Computed values

Crystal; Space group; System; Method; Remark; CBM effective mass [mₑ]
lead(II) pyrophosphate; No. 12; -; LDA; -; 0.67
Cu3NbSeTe3; No. 160; -; HLE17; -; 1.13
SrGeSeO6; P312; -; PBEsol; -; 0.55
CdLi2S2Se2Si; No. 9; -; LDA; -; 0.21
F5FePb; No. 15; -; r2SCAN+U; -; 35.00
Cs3V2Cl9; P63/mmc; -; r2SCAN+U+rVV10; -; 7.40
RbGdCdS3; Cmcm; -; r2SCAN+rVV10; -; 19.00
GaAl3Sb4; P-4m2; -; LDA; -; 0.14
F6HgRhTl; No. 149; -; r²SCAN; -; 2.10
Ag3TlTiS4; P-43m; -; WC; -; 1.05
F6GeHg3S2; No. 12; -; r²SCAN; -; 0.61
C14H14Cl2N2OZn; P-1; -; r2SCAN+rVV10; -; 12.00
YZr5O12; P1; -; r²SCAN; -; 5.70
H3ILiN; No. 36; -; r2SCAN+rVV10; -; 0.40
MoNb12O33; No. 1; -; r²SCAN; -; 0.94
Cu2HgSiS4; I-42m; -; PBEsol; -; 0.13
AgBiS2; R-3m; -; r²SCAN; -; 0.27
LiO6PtY2; No. 14; -; r²SCAN; -; 3.50
copper antimony ditelluride; No. 62; -; HSE06; -; 0.32
perovskite rubidium calcium hydride; -; +2.4% biaxial strain in the (001) plane; HSE03; doubtful; 0.49
HfMoO6Ta; No. 163; -; r2SCAN+U; -; 1.30
BaO5PbZr; No. 15; -0.5% biaxial strain in the (100) plane; r²SCAN; -; 0.40
SnTe3Zr; No. 62; -; r2SCAN+rVV10; -; 0.53
scandium(III) telluride; No. 163; -; r2SCAN+rVV10; -; 1.10
ordered Mg0.75Cd0.25O; No. 215; -; vdW-DF3-opt1; -; 0.28
Ge4PbSi10Sn; No. 38; +1.5% biaxial strain in the (010) plane; TASK; -; 0.23
AuS2Sc; No. 156; -; HISS+SOC; -; 0.86
strontium hafnate; No. 63; +2% uniaxial strain along [100], other dimensions held; PBEsol; -; 0.55
Cl6CsFrTi; No. 216; -; r2SCAN+D3(BJ); -; 2.92
CuInSe3Zr; No. 11; -; r²SCAN; -; 0.89
C4H6N4O3S2; No. 2; -1% biaxial strain in the (100) plane; HSE06+D3(BJ); doubtful; 2.93
samarium oxyfluoride; No. 62; -; r²SCAN; -; 1.40